Pb4Ga4GeS12 in P-421c / BLYP / conventional cell volume: 1163 Å³ / number of formula units Z: 2
Ag3PtRh3O8 in #12 / r2SCAN / conventional cell volume: 408.0 Å³ / number of formula units Z: 2